Simulation summary

| Compound | Space group | Theory | Result |
|---|---|---|---|
| Cd2Hg2S3Te | P3m1 | PBE+D3(BJ) | volume of the unit cell 222.2 Å³; number of atoms in the cell 8; volume per atom 27.77 Å³ |
| Mg10Zn10W6ON24Te | P3 | DFT-r2SCAN | conventional cell volume (Z = 1) 672.4 Å³ |
| CsKTeCl6 | F-43m | PET-MAD-S 1.6 (machine-learned potential) | unit cell volume (36 atoms) 1113 Å³ |
| CaCdGe | P-62m | DFT-r2SCAN | cell volume V (9 atoms) 206.4 Å³ |
| NaScTe2 | R-3m | MS1 | unit cell volume (hexagonal axes, Z = 3) 352.3 Å³ |
| ZrPtSi | F-43m | DFT-PBEsol | cell volume V 223.8 Å³; number of atoms in the cell 12 |
| Cu3ZnTe4 | I-42m | r²SCAN+rVV10 | unit cell volume 405.1 Å³; number of atoms in the cell 16 |
| PbMg4SeTe4 | R3m | MACE-MPA-0 (machine-learned potential) | unit cell volume (hexagonal axes, Z = 3) 1058 Å³ |
| CsSnCl3 | R3m | r²SCAN+rVV10 | unit cell volume (hexagonal axes) 509.9 Å³; number of formula units Z 3 |
| Be5Ge3Si2N10 | Pm | DFT-PBE | cell volume V 180.4 Å³; number of formula units Z 1 |
| NaSr2LaS4 | P2/m | DFT-HSE06 | cell volume V 210.8 Å³; number of atoms in the cell 8 |
| stannite Ag2ZnSiSe4 | I-42m | DFT-r2SCAN | cell volume V (Z = 2) 386.4 Å³; volume per atom 24.15 Å³ |
| Al2PAs | R3m | DFT-PBE | volume of the unit cell (hexagonal axes) 265.9 Å³; number of atoms in the cell 12 |
| YFeIn5 | P4/mmm | MACE-MPA-0 (machine-learned potential) | unit cell volume (Z = 1) 161.2 Å³ |
| RbNaIn2Br4 | P2/m | DFT-PBEsol | unit cell volume 273.2 Å³; number of atoms in the cell 8; volume per atom 34.15 Å³ |
| KMo3N4 | P-3m1 | DFT-r2SCAN | conventional cell volume (Z = 1) 89.12 Å³; volume per atom 11.14 Å³ |
| Ca2Ir5Ga4 | Fmmm | DFT-r2SCAN | unit cell volume (44 atoms) 803.9 Å³ |
| LuSi | Cmcm | PBE0 | cell volume V 160.3 Å³; number of formula units Z 4 |
| Ti3TaC | Pm-3m | DFT-HSE06 | volume of the conventional unit cell 74.35 Å³; number of atoms in the cell 5; volume per atom 14.87 Å³ |
| Ti3MoC4 | R-3m | PET-MAD-S 1.6 (machine-learned potential) | cell volume (hexagonal axes) 245.5 Å³; number of formula units Z 3 |
| WFe3Si2 | P4/mmm | DFT-PBEsol | unit cell volume (6 atoms) 66.84 Å³ |
| Cu5Au2Si | I4/mmm | DFT-r2SCAN | unit cell volume 209.8 Å³; number of atoms in the cell 16 |
| Mg2ZnO3 | Pmmm | vdW-DF-C09 | volume of the unit cell 115.1 Å³; number of formula units Z 2 |
| NiCuMg | P3m1 | DFT-r2SCAN | unit cell volume (Z = 2) 79.03 Å³; volume per atom 13.17 Å³ |